NbV2Sn (Ama2, #40) by DFT (r2SCAN) => tin 5p occupation number per atom 3.1, band center ε_5p − E_F of occupied Sn states -3.34 eV
C26H26S2 (P-1, #2) by r2SCAN+rVV10 => carbon 2p occupation number per atom 3.1, hydrogen 1s occupation number per atom 0.7, normalized first moment of the occupied H 1s projected density of states about the VBM -5.80 eV, sulfur 3p occupation number per atom 4.0, normalized first moment of the occupied S 3p projected density of states about the VBM -3.92 eV
BaRhBiSb (Cmcm) by r2SCAN+rVV10 => bismuth 6p occupation number per atom 3.8, band center ε_6p − E_F of occupied Bi states -2.50 eV, antimony 5s occupation number per atom 1.6, band center ε_5s − E_F of occupied Sb states -9.82 eV, antimony 5p occupation number per atom 3.6, band center ε_5p − E_F of occupied Sb states -3.31 eV
C16H19N2Sb (P-1, #2) by r2SCAN+rVV10 => antimony 5s occupation number per atom 1.5, normalized first moment of the occupied Sb 5s projected density of states about the VBM -7.54 eV, antimony 5p occupation number per atom 2.0, normalized first moment of the occupied Sb 5p projected density of states about the VBM -3.73 eV
Ba2La2Cu2Ti2O11 (P4/mmm, #123) by r2SCAN+U => barium 5p occupation number per atom 5.9, normalized first moment of the occupied Ba 5p projected density of states about the VBM -11.04 eV, lanthanum 5d occupation number per atom 1.1, normalized first moment of the occupied La 5d projected density of states about the VBM -2.97 eV, lanthanum 4f occupation number per atom 0.2, normalized first moment of the occupied La 4f projected density of states about the VBM -1.80 eV
LaNi2Ga2 (Fddd, #70) by DFT (r2SCAN) => gallium 4s occupation number per atom 1.2, band center ε_4s − E_F of occupied Ga states -6.77 eV, gallium 4p occupation number per atom 2.3, band center ε_4p − E_F of occupied Ga states -2.78 eV
C16H36I8N4O4Pb3 (P-1, #2) by r2SCAN+rVV10 => lead 6p occupation number per atom 1.5, normalized first moment of the occupied Pb 6p projected density of states about the VBM -3.12 eV, carbon 2p occupation number per atom 2.8, normalized first moment of the occupied C 2p projected density of states about the VBM -5.97 eV, oxygen 2p occupation number per atom 4.4, normalized first moment of the occupied O 2p projected density of states about the VBM -4.15 eV
NiCr5O9 (P-3, #147) by r2SCAN+U => nickel 3d occupation number per atom 8.2, normalized first moment of the occupied Ni 3d projected density of states about the VBM -3.20 eV, chromium 3d occupation number per atom 4.1, normalized first moment of the occupied Cr 3d projected density of states about the VBM -2.57 eV, oxygen 2p occupation number per atom 5.0, normalized first moment of the occupied O 2p projected density of states about the VBM -3.84 eV
SrIn3Bi2 (C2/m) by r2SCAN+rVV10 => indium 5s occupation number per atom 1.4, band center ε_5s − E_F of occupied In states -4.99 eV, indium 5p occupation number per atom 1.8, bismuth 6s occupation number per atom 1.7, band center ε_6s − E_F of occupied Bi states -10.92 eV, bismuth 6p occupation number per atom 3.6
Pd(NH3)4Cl2·4NH3 (P21/c, #14) by r2SCAN+rVV10 => chlorine 3p occupation number per atom 5.7, normalized first moment of the occupied Cl 3p projected density of states about the VBM -1.44 eV
Y2VCoSi2C (Cm, #8) by DFT (r2SCAN) => yttrium 4d occupation number per atom 2.1, vanadium 3d occupation number per atom 4.0, band center ε_3d − E_F of occupied V states -2.03 eV, cobalt 3d occupation number per atom 7.9, band center ε_3d − E_F of occupied Co states -2.05 eV, silicon 3p occupation number per atom 3.1
YPd6Sn (P4/mmm, #123) by DFT (r2SCAN) => yttrium 4d occupation number per atom 2.0, band center ε_4d − E_F of occupied Y states -2.74 eV, palladium 4d occupation number per atom 9.4, band center ε_4d − E_F of occupied Pd states -2.70 eV, tin 5s occupation number per atom 1.4, band center ε_5s − E_F of occupied Sn states -7.59 eV
Sr3Cu4Al4 (I-43m, #217) by DFT (r2SCAN) => copper 3d occupation number per atom 9.8, band center ε_3d − E_F of occupied Cu states -3.31 eV, aluminum 3p occupation number per atom 2.9, band center ε_3p − E_F of occupied Al states -2.55 eV
Zr2Zn3In3 (Pmmm) by DFT (r2SCAN) => indium 5p occupation number per atom 2.5, band center ε_5p − E_F of occupied In states -3.38 eV
Mg3Hf2TaN6 (C2/m) by DFT (r2SCAN) => hafnium 5d occupation number per atom 2.1, band center ε_5d − E_F of occupied Hf states -5.35 eV, tantalum 5d occupation number per atom 2.9, band center ε_5d − E_F of occupied Ta states -5.31 eV, nitrogen 2p occupation number per atom 4.5, band center ε_2p − E_F of occupied N states -4.80 eV
Rb2PtI6 (Fm-3m) by r2SCAN+rVV10 => rubidium 4p occupation number per atom 6.0, normalized first moment of the occupied Rb 4p projected density of states about the VBM -10.30 eV, platinum 5d occupation number per atom 8.6, normalized first moment of the occupied Pt 5d projected density of states about the VBM -3.70 eV, iodine 5p occupation number per atom 5.3, normalized first moment of the occupied I 5p projected density of states about the VBM -1.75 eV
CaMgIn (I4/mmm, #139) by DFT (r2SCAN) => indium 5s occupation number per atom 1.7, band center ε_5s − E_F of occupied In states -5.40 eV, indium 5p occupation number per atom 3.4, band center ε_5p − E_F of occupied In states -1.59 eV
Sr3Ga3Ge2TaO14 (P321, #150) by DFT (r2SCAN) => germanium 4p occupation number per atom 1.0, normalized first moment of the occupied Ge 4p projected density of states about the VBM -3.42 eV, tantalum 5d occupation number per atom 2.3, normalized first moment of the occupied Ta 5d projected density of states about the VBM -3.17 eV, oxygen 2p occupation number per atom 5.0, normalized first moment of the occupied O 2p projected density of states about the VBM -1.79 eV
Y4IrAl (F-43m, #216) by DFT (r2SCAN) => yttrium 4d occupation number per atom 2.0, band center ε_4d − E_F of occupied Y states -1.69 eV, iridium 5d occupation number per atom 8.1, band center ε_5d − E_F of occupied Ir states -2.79 eV, aluminum 3p occupation number per atom 2.4, band center ε_3p − E_F of occupied Al states -2.09 eV
CsAlTiO4 (Imm2, #44) by DFT (r2SCAN) => oxygen 2p occupation number per atom 5.1, normalized first moment of the occupied O 2p projected density of states about the VBM -1.93 eV
C14H12O4S (Cc, #9) by r2SCAN+rVV10 => carbon 2p occupation number per atom 2.8, normalized first moment of the occupied C 2p projected density of states about the VBM -4.61 eV, hydrogen 1s occupation number per atom 0.7, normalized first moment of the occupied H 1s projected density of states about the VBM -5.18 eV, oxygen 2p occupation number per atom 4.6, normalized first moment of the occupied O 2p projected density of states about the VBM -3.69 eV
FeRuSb6 (C2/m) by r2SCAN+rVV10 => antimony 5p occupation number per atom 3.3, band center ε_5p − E_F of occupied Sb states -2.82 eV
Ca3Ni2Si7 (Cmmm, #65) by DFT (r2SCAN) => nickel 3d occupation number per atom 8.9, band center ε_3d − E_F of occupied Ni states -2.81 eV, silicon 3p occupation number per atom 3.1, band center ε_3p − E_F of occupied Si states -3.43 eV
Sc6In2BO (Fm-3m) by DFT (r2SCAN) => scandium 3d occupation number per atom 1.8, band center ε_3d − E_F of occupied Sc states -1.92 eV, indium 5s occupation number per atom 1.2, band center ε_5s − E_F of occupied In states -5.93 eV, indium 5p occupation number per atom 2.9, band center ε_5p − E_F of occupied In states -1.90 eV
ScHfCu2Al4 (Amm2, #38) by DFT (r2SCAN) => scandium 3d occupation number per atom 1.9, band center ε_3d − E_F of occupied Sc states -2.09 eV, hafnium 5d occupation number per atom 3.2, band center ε_5d − E_F of occupied Hf states -2.38 eV, copper 3d occupation number per atom 9.7, band center ε_3d − E_F of occupied Cu states -4.24 eV
Ca2NiCu (Amm2, #38) by DFT (r2SCAN) => nickel 3d occupation number per atom 9.1, band center ε_3d − E_F of occupied Ni states -1.27 eV, copper 3d occupation number per atom 9.8, band center ε_3d − E_F of occupied Cu states -3.12 eV
Lu5In3O (I4/mcm, #140) by DFT (r2SCAN) => lutetium 5d occupation number per atom 1.8, band center ε_5d − E_F of occupied Lu states -2.41 eV, lutetium 4f occupation number per atom 14, band center ε_4f − E_F of occupied Lu states -5.46 eV, indium 5s occupation number per atom 1.1, band center ε_5s − E_F of occupied In states -5.90 eV
Sc3Ni3Si (C2/m, #12) by DFT (r2SCAN) => scandium 3d occupation number per atom 1.9, band center ε_3d − E_F of occupied Sc states -1.94 eV, nickel 3d occupation number per atom 8.9, band center ε_3d − E_F of occupied Ni states -2.16 eV, silicon 3p occupation number per atom 3.3, band center ε_3p − E_F of occupied Si states -3.51 eV
Ti2Ge (P4/nmm, #129) by DFT (r2SCAN) => titanium 3d occupation number per atom 2.9, band center ε_3d − E_F of occupied Ti states -1.58 eV, germanium 4s occupation number per atom 1.4, band center ε_4s − E_F of occupied Ge states -9.10 eV, germanium 4p occupation number per atom 3.3, band center ε_4p − E_F of occupied Ge states -2.98 eV
Hf2VRu5B2 (P4/mbm, #127) by DFT (r2SCAN) => boron 2p occupation number per atom 2.5, band center ε_2p − E_F of occupied B states -4.17 eV
Ca2CuZn (P4/mmm, #123) by DFT (r2SCAN) => copper 3d occupation number per atom 9.9, band center ε_3d − E_F of occupied Cu states -2.67 eV, zinc 3d occupation number per atom 10, band center ε_3d − E_F of occupied Zn states -7.26 eV
CrRu5Si4 (P4/mmm) by DFT (r2SCAN) => chromium 3d occupation number per atom 4.9, band center ε_3d − E_F of occupied Cr states -2.08 eV, ruthenium 4d occupation number per atom 7.5, band center ε_4d − E_F of occupied Ru states -3.17 eV, silicon 3p occupation number per atom 2.5, band center ε_3p − E_F of occupied Si states -5.23 eV